Calculated properties

compound & symmetry & functional & mean altermagnetic splitting in HSE06 [eV] \\
\hline
Co2 Ge1 O4 & Fd-3m & a test of r²SCAN's magnetic order (no splitting calculated) & 0.000 \\